Crystal; Symmetry; Method; Result
HfZr2VTe8; P2/m; HSE06+D3(BJ); "volume of the conventional unit cell (12 atoms) 323.4 Å³; volume per atom 26.95 Å³"
La4GeTe3; Cmmm; DFT (r2SCAN); volume of the conventional unit cell (Z = 2) 538.6 Å³